Crystal & Space group & Method & Bulk elastic modulus [GPa] \\
\hline
PbPo & Fm$\bar{3}$m & r²SCAN+rVV10 & 42 \\
BaLa$_{8}$Ir$_{4}$ & C2/m & r2SCAN meta-GGA & 32 \\